{"formula": "Rb3GePSe7", "sg": "P-1", "xc": "r²SCAN+rVV10", "average volume of rubidium atoms by Bader partitioning [Å3]": 28.9, "average volume of germanium atoms by Bader partitioning [Å3]": 15.9, "average volume of phosphorus atoms by Bader partitioning [Å3]": 15.1, "average volume of selenium atoms by Bader partitioning [Å3]": 37.2}
{"formula": "Ga3AlN4", "sg": "Cm", "xc": "r2SCAN", "rms displacement of N along one axis at 0 K [pm]": 4.8, "rms displacement of N along one axis at 300 K [pm]": 6.1, "rms displacement of Al along one axis at 0 K [pm]": 4.2, "rms displacement of Al along one axis at 300 K [pm]": 5.7, "rms displacement of Ga along one axis at 0 K [pm]": 3.5, "rms displacement of Ga along one axis at 300 K [pm]": 5.7}
{"formula": "KBe2GaF8", "sg": "C2/m", "xc": "r²SCAN shifted to the HSE06 gap", "RI (long-wavelength limit)": 1.36, "electronic contribution to the dielectric constant": 1.84, "index of refraction at 589 nm": 1.36, "birefringence in the long-wavelength limit": 0.007, "optical anisotropy Δn (589 nm)": 0.007, "Abbe number (νd)": 120}
{"formula": "vysotskite (PdS)", "case": "Ga(Pd)", "xc": "a hydrogen-like model (on r²SCAN's band mass)", "remark": "a hydrogen-like estimate", "EC − ED [eV]": 0.02, "depth of the deepest CTL from the closest band edge [eV]": 0.02}
{"formula": "Cs2PdBr4", "sg": "P4/mmm", "xc": "r²SCAN+rVV10", "electron band mass [m₀]": 1.10}
{"formula": "YAu2In4", "sg": "P2_1/m", "xc": "r2SCAN", "cell volume per atom [Å3/atom]": 22.7}
{"formula": "Sc3Zr", "sg": "P4/mmm", "xc": "PBEsol", "remark": "without LO-TO splitting", "highest-frequency Γ mode without LO–TO splitting [1/cm]": 190}
{"formula": "LiCa4B3N6", "sg": "Im-3m", "xc": "r²SCAN+U, at the ground state's structure", "estimated EC − E_5d(Ce³⁺) [eV]": 0.23}
{"formula": "MgAg2Zn9", "sg": "R-3m", "xc": "r2SCAN", "elastic stiffness constant C11 [GPa]": 160, "elastic stiffness constant C12 [GPa]": 57.3, "elastic stiffness constant C13 [GPa]": 53.5, "elastic stiffness constant C33 [GPa]": 172, "elastic stiffness constant C44 [GPa]": 48.7, "elastic stiffness constant C14 [GPa]": 3.6}
{"formula": "KOs2O6", "sg": "Fd-3m", "case": "osmium-189 Mössbauer spectra", "xc": "r2SCAN", "Os Mössbauer isomer shift with respect to the ¹⁸⁹Ir source [mm/s]": -0.43}
{"formula": "PdV2Se6", "sg": "C2/m", "xc": "r²SCAN+D3(BJ)", "average distance from the Se site to its 3 nearest neighbors [Å]": 2.487}
{"formula": "Y2RuIn8", "sg": "P4/mmm", "case": "99Ru Mössbauer spectrum", "xc": "r2SCAN", "δ(Ru) relative to metallic Ru [mm/s]": -0.61}
{"formula": "CaTiAs", "sg": "P4/nmm", "xc": "r2SCAN", "d ln M/d ln V": 1.88, "inverse volume compressibility [GPa]": 66.9}
{"formula": "P4/nmm PaAs2(001) on Pm-3m ScF3(110), fit 2", "xc": "r²SCAN+rVV10", "remark": "this method failed a lab check: work of separation", "work of interfacial separation [J/m^2]": 0.729}
{"formula": "TlGeVI6", "sg": "P312", "xc": "r²SCAN+U+rVV10", "electron effective mass for density of states calculations [m₀]": 4.9, "effective DOS Nc (T = 300 K) [cm⁻³]": 2.7e+20, "ΔE to next CB (same spin) [eV]": 2.19, "mh* [m₀]": 3.7, "valence band DOS mass [m₀]": 3.8, "effective density of states for holes at T = 300 K [cm⁻³]": 1.9e+20}
{"formula": "Ti6MoFe5", "sg": "Cmmm", "xc": "r2SCAN", "cell volume per atom [Å3/atom]": 13.8}